According to DFT-r2SCAN, La2Pt6SnB (#166) has a calculated Eg (with SOC) of 0.00 eV.